{"formula": "ZnPb3K8Cl16", "sg": "No. 12", "xc": "r2SCAN+rVV10", "total spin moment [μB per formula unit]": 0.00}
{"formula": "Sc3N", "sg": "No. 160", "xc": "r2SCAN", "total spin moment [μB per formula unit]": 0.00}
{"formula": "C15 LaPt2", "sg": "Fd-3m", "xc": "revPBE", "total spin moment [μB per formula unit]": 0.00}
{"formula": "SnNiAs", "sg": "No. 31", "xc": "r2SCAN", "total spin moment [μB per formula unit]": 0.00}
{"formula": "SnLu2Te4", "sg": "No. 91", "xc": "r2SCAN+rVV10", "total spin moment [μB per formula unit]": 0.00}
{"formula": "CrIr5RhPd", "sg": "P4/mmm", "xc": "r2SCAN", "remark": "doubtful", "total spin moment [μB per formula unit]": 0.23}
{"formula": "AuGa", "sg": "Pnma", "xc": "r2SCAN", "total spin moment [μB per formula unit]": 0.00}
{"formula": "MnInAgTe2", "sg": "No. 119", "xc": "LDA", "total spin moment [μB per formula unit]": 0.00}
{"formula": "Pt2Ba3", "sg": "No. 164", "xc": "r2SCAN+rVV10", "total spin moment [μB per formula unit]": 0.00}
{"formula": "LiGa2Al4SnAs7", "sg": "R3m", "xc": "r2SCAN", "total spin moment [μB per formula unit]": 0.00}
{"formula": "PbCdP14", "sg": "No. 62", "xc": "r2SCAN", "total spin moment [μB per formula unit]": 0.00}
{"formula": "Ti2CH", "sg": "R-3m", "xc": "r2SCAN", "total spin moment [μB per formula unit]": 0.00}
{"formula": "Ni2MnAs", "sg": "No. 225", "xc": "r2SCAN", "total spin moment [μB per formula unit]": 4.42}
{"formula": "Sc2SeS", "sg": "R3m", "xc": "r2SCAN", "total spin moment [μB per formula unit]": 0.00}
{"formula": "PuTlNa2Cl8", "sg": "No. 10", "xc": "r2SCAN+rVV10", "total spin moment [μB per formula unit]": 0.00}
{"formula": "AlCuFe", "sg": "No. 129", "xc": "HSE06", "total spin moment [μB per formula unit]": 2.65}
{"formula": "Al3NiO6", "sg": "No. 1", "xc": "r2SCAN", "remark": "the magnetic order is undecided", "total spin moment [μB per formula unit]": 1.0}
{"formula": "Ni(ClO3)2", "sg": "P21/c", "xc": "r2SCAN+U", "total spin moment [μB per formula unit]": 2.00}
{"formula": "Zn3MgS4", "sg": "No. 121", "xc": "r2SCANh", "total spin moment [μB per formula unit]": 0.00}
{"formula": "YbMn2Ge2", "sg": "I4/mmm", "xc": "optB86b-vdW", "remark": "4f moments left out; other calculations of this phase find no net moment", "total spin moment [μB per formula unit]": 3.87}
{"formula": "BiIrO3", "sg": "P6322", "xc": "r2SCAN+rVV10", "total spin moment [μB per formula unit]": 0.00}
{"formula": "TaK3S4", "sg": "No. 217", "xc": "HSEsol", "total spin moment [μB per formula unit]": 0.00}
{"formula": "Y3As2", "sg": "Pnma", "xc": "r2SCAN+rVV10", "total spin moment [μB per formula unit]": 0.00}
{"formula": "Ni5Li3O8", "sg": "No. 166", "xc": "r2SCAN+U", "remark": "the magnetic order is undecided", "total spin moment [μB per formula unit]": 3.00}